Calculated properties

Q: What does r2SCAN+rVV10 with HSE06 band edges give for Os(0001) on Sn-ended SrSnO3(010) (orthorhombic perovskite structure)?
A: The electron barrier is 1.05 eV.

Task: estimate the r2SCAN+rVV10 with HSE06 band edges result for single-layer PtSe2 in contact with Td-MoTe2 (remark: this method failed a lab check: a barrier's change between two contacts, against spectra).
Answer: electron barrier 0.809 eV and hole barrier 0.932 eV

Q: What does r2SCAN+rVV10 with HSE06 band edges give for monoclinic Nb2Se(001) on cubic InP(110) (remark: this method failed a lab check: a barrier's change between two metals on one substrate)?
A: The electron barrier is 0.43 eV and the hole barrier is 0.95 eV.

Task: estimate the r2SCAN+rVV10 with HSE06 band edges result for pyrochlore Bi2Ir2O7(100) on α-Cr2O3(01-12) (remark: this method failed a lab check: a barrier's change between two metals on one substrate).
Answer: electron barrier 2.26 eV and hole barrier 2.29 eV

Task: estimate the r2SCAN with hybrid band edges result for amorphous Sc0.7Ta0.3O1.8 on Si (remark: a learned potential made the glass; this method failed its lab check).
Answer: electron barrier 1.297 eV and hole barrier 3.435 eV

Q: What does r2SCAN+rVV10 with HSE06 band edges give for P42/mnm IrO2(100) on F-43m BeTe(110) (remark: this method failed a lab check: a barrier's change between two metals on one substrate)?
A: The electron barrier is 1.58 eV and the hole barrier is 0.803 eV.

Task: estimate the r2SCAN with HSE06 band edges result for the Si(110)/YSi interface, with Sc segregation (remark: this method failed its lab check).
Answer: electron barrier 0.43 eV and hole barrier 0.69 eV

Task: estimate the r2SCAN+rVV10 with HSE06 band edges result for hexagonal BaAg5(11-21) on cubic BeS(110) (remark: this method failed a lab check: a barrier's change between two metals on one substrate).
Answer: electron barrier 1.50 eV and hole barrier 2.58 eV

Q: What does r2SCAN+rVV10 with HSE06 band edges give for Fm-3m TiN(100) on Fm-3m BaF2(110) (remark: this method failed a lab check: a barrier's change between two metals on one substrate)?
A: The electron barrier is 1.59 eV and the hole barrier is 7.25 eV.

Task: estimate the r2SCAN with HSE06 band edges result for Lu3Si5 on Si(111), with segregated Al (remark: this method failed its lab check).
Answer: electron barrier 0.68 eV and hole barrier 0.43 eV

Task: estimate the r2SCAN with HSE06 band edges result for the 4H-SiC(000-1)/ZrCu5 interface (remark: this method failed its lab check).
Answer: electron barrier 1.71 eV and hole barrier 1.43 eV

Q: What does r2SCAN+rVV10 with HSE06 band edges give for fcc Au(111) on cubic Xe(111) (remark: this method failed a lab check: a barrier's change between two metals on one substrate)?
A: The electron barrier is 3.62 eV and the hole barrier is 3.35 eV.

Task: estimate the r2SCAN+rVV10 with HSE06 band edges result for single-layer WSi2N4 in contact with Ti(10-10) (remark: the sheet didn't stay whole; this method failed a lab check: a barrier's change between two contacts, against spectra).
Answer: electron barrier 0.231 eV and hole barrier 2.463 eV

Task: estimate the r2SCAN+rVV10 with HSE06 band edges result for cubic TiW(110) [bcc (110)] on tetragonal La2O2Te(103) (remark: this method failed a lab check: a barrier's change between two metals on one substrate).
Answer: electron barrier 0.80 eV and hole barrier 1.82 eV

Q: What does r2SCAN+rVV10 with HSE06 band edges give for fcc Th(111) on hexagonal MoTe2(0001) (remark: this method failed a lab check: a barrier's change between two metals on one substrate)?
A: The electron barrier is 0.26 eV and the hole barrier is 0.95 eV.

Q: What does r2SCAN+rVV10 with HSE06 band edges give for L12 NbRh3(110) on monoclinic Al2O3(100) (remark: this method failed a lab check: a barrier's change between two metals on one substrate)?
A: The electron barrier is 2.50 eV and the hole barrier is 4.14 eV.

Task: estimate the r2SCAN+rVV10 with HSE06 band edges result for Fd-3m TiW(111) [bcc (111)] on P-3m1 ZrSe2(0001) (remark: this method failed a lab check: a barrier's change between two metals on one substrate).
Answer: electron barrier 0.13 eV and hole barrier 0.71 eV